Computed values

Q: What does r²SCAN+U fit to orders give for rhombohedral Mn₅O₈ (R3̄) (transition: Curie)?
A: The Curie temperature TC in the mean-field approximation (energy-mapping method) is 412 K, the Curie–Weiss temperature ΘCW from exchange parameters fitted to magnetic orderings is 382 K, the spin-wave bandwidth (total-energy mapping method) is 106 meV and the spin wave stiffness coefficient from exchange constants fitted to spin configurations is 81 meV Å².